compound & symmetry & functional & result \\
\hline
CaCuO₆RuSr & R3 & SevenNet-l3i5 (machine-learned potential) & cell volume V (hexagonal axes, 30 atoms) 366.6 Å³ \\
Sc2AgGeN4 & P-6m2 & GGA-PBEsol & volume of the unit cell (Z = 1) 101.8 Å³; volume per atom 12.73 Å³ \\
B₂O₆PtSr & R-3 & SevenNet-0 (machine-learned potential) & unit-cell volume (hexagonal axes, Z = 3) 357.3 Å³; volume per atom 11.91 Å³ \\
AgAl₅Ga₂ & Fmmm & r²SCAN & cell volume V 526.3 Å³; number of atoms in the cell 32; volume per atom 16.45 Å³ \\
TlSbO3 & C2/m & r²SCAN+rVV10 & volume of the unit cell 367.4 Å³; number of formula units Z 4; volume per atom 18.37 Å³ \\
CHf₃N₂ & Immm & SevenNet-l3i5 (machine-learned potential) & unit-cell volume (12 atoms) 143.6 Å³; volume per atom 11.97 Å³ \\
α-titanium nitride iodide & - & rev-vdW-DF2 & unit cell volume (6 atoms) 125.0 Å³ \\
Hf2CN & P4/mmm & GGA-PBE & unit cell volume 48.78 Å³; number of atoms in the cell 4 \\
Cr₃O₇P & R3m & MACE-MPA-0 (machine-learned potential) & conventional cell volume (hexagonal axes) 394.2 Å³; number of atoms in the cell 33; volume per atom 11.95 Å³ \\
MnFePd6 & P4/mmm & PET-OMat-S (machine-learned potential) & cell volume V (8 atoms) 119.0 Å³ \\
BiCuSSi & R3m & vdW-DF2 & unit-cell volume (hexagonal axes, 12 atoms) 317.4 Å³ \\
AlS₆Tb₃ & Cmc2₁ & r²SCAN+rVV10 & unit cell volume 907.2 Å³; number of formula units Z 4; volume per atom 22.68 Å³ \\
AlAu₅NiRu & Pmm2 & r²SCAN & conventional cell volume 125.9 Å³; number of atoms in the cell 8 \\
MgAl & R-3m & GGA-PBE & unit cell volume (hexagonal axes, Z = 3) 117.0 Å³; volume per atom 19.50 Å³ \\
Ag4V2O7 & C2 & r²SCAN & conventional cell volume 359.1 Å³; number of atoms in the cell 26 \\
Sb₂Se₂Te & R3m & rev-vdW-DF2 & conventional cell volume (hexagonal axes) 434.2 Å³; number of atoms in the cell 15 \\
SrNa2S2 & P-3m1 & GGA-PBEsol & unit cell volume (5 atoms) 121.0 Å³ \\
Mo₃RuV₆ & P2₁/m & r²SCAN & unit-cell volume 277.2 Å³; number of formula units Z 2 \\
InLiO₄Sn & Imma & r²SCAN & unit-cell volume (Z = 4) 356.4 Å³ \\
Hg3GaAsSCl4 & P63mc & r²SCAN+rVV10 & cell volume V 537.4 Å³; number of formula units Z 2 \\
Cs₃IO & P6₃/mmc & GGA-PBE & conventional cell volume (10 atoms) 440.4 Å³; volume per atom 44.04 Å³ \\
CoRu₅W₂ & I4/mmm & OFR2 & volume of the unit cell 217.2 Å³; number of atoms in the cell 16 \\
CsLiTiF6 & P312 & GGA-PBEsol & volume of the unit cell 154.3 Å³; number of formula units Z 1; volume per atom 17.14 Å³ \\
Al₂Cu₂S₃Se & C2 & r²SCAN & unit cell volume (16 atoms) 305.9 Å³ \\
ilmenite-type NaNbO3 & R-3 & r²SCAN & unit cell volume (hexagonal axes, Z = 6) 384.0 Å³ \\
K₃NbO₉P₂ & P2₁/c & r²SCAN & unit cell volume (60 atoms) 897.6 Å³ \\
Cu3Al & Pmmn & EAM (force field) & volume of the conventional unit cell (Z = 2) 93.57 Å³ \\
monoclinic indium tantalate & - & r²SCAN & volume of the conventional unit cell (Z = 2) 145.1 Å³; volume per atom 12.09 Å³ \\
Al₃Fe₂Y & P6/mmm & GGA-PBE & cell volume 293.2 Å³; number of formula units Z 3 \\
BaLiSn & P6₃/mmc & r²SCAN & unit cell volume (Z = 2) 200.5 Å³ \\
Cd₂Co₆Si₃Zn & Cmmm & SevenNet-0 (machine-learned potential) & unit-cell volume 301.0 Å³; number of formula units Z 2 \\
NaPmSe₂ & R-3m & r²SCAN+rVV10 & unit cell volume (hexagonal axes) 317.8 Å³; number of formula units Z 3 \\